Task: estimate the r²SCAN result for Y2Pd5Ge2 (P4/mmm).
Answer: Ge–Ge nearest-neighbor distance 2.42 Å, first-neighbor distance r(Pd–Ge) 2.46 Å, Pd–Pd nearest-neighbor distance 2.92 Å, first-neighbor distance r(Y–Pd) 2.92 Å and first-neighbor distance r(Y–Ge) 3.20 Å

Task: estimate the r²SCAN result for BaCu2CdF8 (I422).
Answer: first-neighbor distance r(Cu–F) 1.89 Å, first-neighbor distance r(Cd–F) 2.35 Å and first-neighbor distance r(Ba–F) 2.63 Å

Task: estimate the r²SCAN result for CaFe2Al3 (Cmcm).
Answer: first-neighbor distance r(Fe–Al) 2.48 Å and first-neighbor distance r(Ca–Al) 3.11 Å

Q: What does r²SCAN give for Ti2VPt (P4/mmm)?
A: The first-neighbor distance r(Ti–V) is 2.69 Å and the first-neighbor distance r(Ti–Pt) is 2.73 Å.

Q: What does r²SCAN give for CaPtIn (Pnma)?
A: The first-neighbor distance r(Pt–In) is 2.76 Å and the first-neighbor distance r(Ca–Pt) is 3.06 Å.

Q: What does r²SCAN give for Nb2PtZn (Pmmm)?
A: The Nb–Nb nearest-neighbor distance is 2.77 Å, the Pt–Pt nearest-neighbor distance is 2.80 Å and the Zn–Zn nearest-neighbor distance is 2.80 Å.

Task: estimate the r2SCAN+rVV10 result for K3Pt2S4 (Cmcm).
Answer: first-neighbor distance r(Pt–S) 2.32 Å and first-neighbor distance r(K–S) 3.16 Å

Task: estimate the r²SCAN result for Ba2AgAu3Al4 (P-4m2).
Answer: first-neighbor distance r(Ag–Al) 2.66 Å, first-neighbor distance r(Au–Al) 2.66 Å and first-neighbor distance r(Ba–Al) 3.52 Å